compound & symmetry & theory & result \\
\hline
CaMgGe₂S₆ & C2/c & r2SCAN meta-GGA & energy above hull 94 meV/atom; cohesive energy 3.93 eV/atom; density 2.94 g/cm³ \\
BiReO4(OH)2 & P1 & r2SCAN meta-GGA & energy above hull 32 meV/atom; cohesive energy 4.56 eV/atom; density 6.97 g/cm³; formation energy with spin-orbit coupling -1.343 eV/atom \\
KCdNpBr6 & P-31c & r2SCAN+U & energy above hull 34 meV/atom; density 4.33 g/cm³ \\
Cu₂MgTiS₄ & I4̄2m & r2SCAN meta-GGA & energy above hull 45 meV/atom; cohesive energy 4.32 eV/atom; density 3.47 g/cm³ \\